DFT results

We ran r²SCAN on monoclinic Ta3NbC (C2/m) and found that its Fermi-level density of states is 0.59 per eV per atom. When cubic ordered Ge0.125Si0.875 (P-43m) is calculated with r²SCAN, the ρ_calc is 2.74 g/cc, the energy relative to competing phases is 5 meV atom⁻¹ and the cohesive energy (E_coh) is 4.57 eV per atom. When Pd2Ni (I4/mmm) (no spin) is calculated with GGA-PBEsol, the lattice parameter a is 2.718 Å, the unit-cell edge length c is 10.73 Å, the ρ_calc is 11.38 g/cc and the ⟨dNN⟩ is 2.560 Å. We ran r²SCAN on orthorhombic Ta3CoB3(170) surface (Cmcm) and found that its γ_surf is 3.70 J/m^2. We ran r2SCAN shifted to the HSE06 gap on rhombohedral Li7N2I (R3m) and found that its direct-transition absorption onset at α = 1 × 10⁴ cm⁻¹ is 3.03 eV, its calculated onset energy in excess of the band gap Eg is 0.15 eV, its direct-transition absorption onset at α = 10 × 10⁴ cm⁻¹ is 3.79 eV, its direct absorption coefficient at 589 nm is 0.00 per μm and its ideal solar cell efficiency for a 0.5 μm thick absorber with direct absorption only is 3.9 %. When orthorhombic CrCoNi6 (Amm2) is calculated with r2SCAN+SOC, the MAE density is 0.23 MJ/m³, the E_MAE is 0.017 meV per magnetic atom, the anisotropy field is 2.0 T, the magnetic hardness parameter κ is 1.91, the upper bound on (BH)_max is 15 kJ/m³ and the spin magnetization is 0.28 T. We ran r2SCAN+SOC on tetragonal ScTiFe2 (P4/mmm) and found that its calculated band gap is 0.00 eV. We ran r²SCAN on orthorhombic YAgAs2 (Pnma) and found that its Y-4d N(EF) per eV per Y atom is 0.085, its Ag-4d N(EF) per eV per Ag atom is 0.032, its As-4s N(EF) per eV per As atom is 0.012 and its As-4p N(EF) per eV per As atom is 0.16. When tetragonal LaScPtSi2 (I-4m2) is calculated with HSE06 (remark: doubtful: it includes the strain energy of another functional's geometry), the formation energy from the elements is -1.12 eV per atom. We ran r2SCAN+U on triclinic CaFeV(P2O7)2 (P1) and found that its Vzz(V) is 7.37 ×10²¹ V/m², its EFG asymmetry parameter η at the V site is 0.71, its abs(CQ) for V is 9.27 MHz and its position of the highest-frequency peak in the vanadium NQR spectrum is 1.88 MHz. We ran r²SCAN on tetragonal Y2ScAuN (P4/mmm) and found that its reflectivity at 450 nm is 37 %, its reflectivity at 550 nm is 46 %, its reflectivity at 633 nm is 40 % and its reflectivity at 650 nm is 39 %. When Sr-site Tb (Tb_Sr) in trigonal SrZn2As2 (P-3m1) is calculated with r2SCAN with HSE06 band edges (remark: 4f levels left out), the ε(+1/0) − Ev is 1.14 eV and the Ec − ε(+1/0) is 0.01 eV. When cubic Tm3Al5O12 (Ia-3d) is calculated with a fit to the RPA's screening (on r2SCAN's bands), the screening wave vector is 1.43 Å⁻¹. We ran EAM (force field) on trigonal Co3CuAl2 (P3m1) (remark: doubtful: it relaxed to a cell whose proportions differ from the given one's by over 8%) and found that its bulk elastic modulus is 89 GPa. We ran r2SCANh on Lu6ScIn5O18 (Cm) and found that its calculated minimum direct band gap is 3.57 eV, its ρ_calc is 8.11 g/cc and its energy relative to competing phases is 33 meV atom⁻¹. We ran PET-MAD-S 1.6 (machine-learned potential) on Ge3Si5C8 (P3m1) and found that its elastic stiffness coefficient c44 is 146.0 GPa, its Poisson's ratio νH in the Hill approximation is 0.170, its empirically estimated Vickers hardness is 25.39 GPa, its speed of sound (longitudinal, polycrystalline) is 9.907 km s⁻¹, its transverse elastic wave velocity in the polycrystal is 6.245 km s⁻¹ and its ΘD (elastic) is 921.8 K.